| Crystal | Symmetry | Theory | Result |
|---|---|---|---|
| LuBiO4 | C2/c, no. 15 | r2SCAN | percent change in lattice parameter a per 1% change in volume 0.19; relative change in lattice constant b (%) for a volume expansion of 1% 0.43; percentage change in lattice constant c for a volume change of 1% 0.23 |
| delafossite copper indium oxide | R-3m, no. 166 | r2SCAN | percent change in lattice parameter a per 1% change in volume 0.45; percentage change in lattice constant c for a volume change of 1% 0.10 |
| tetragonal tungstia | P4/ncc, no. 130 | r2SCAN | percent change in lattice parameter a per 1% change in volume 0.33; percentage change in lattice constant c for a volume change of 1% 0.33 |
| molybdenum hemicarbide (Mo2C) | P-3m1, no. 164 | r2SCAN | percent change in lattice parameter a per 1% change in volume 0.35; percentage change in lattice constant c for a volume change of 1% 0.29 |
| MnAu2 | I4/mmm, no. 139 | r2SCAN | percent change in lattice parameter a per 1% change in volume 0.40; percentage change in lattice constant c for a volume change of 1% 0.19 |
| strontium dioxide (SrO2) | C2/c, no. 15 | r2SCAN | percent change in lattice parameter a per 1% change in volume 0.00; relative change in lattice constant b (%) for a volume expansion of 1% 0.58; percentage change in lattice constant c for a volume change of 1% 0.19 |
| MnScO3 | P63cm, no. 185 | r2SCAN+U | percent change in lattice parameter a per 1% change in volume 0.39; percentage change in lattice constant c for a volume change of 1% 0.23 |
| AlB2-type zirconium boride | P6/mmm, no. 191 | r2SCAN | percent change in lattice parameter a per 1% change in volume 0.31; percentage change in lattice constant c for a volume change of 1% 0.38 |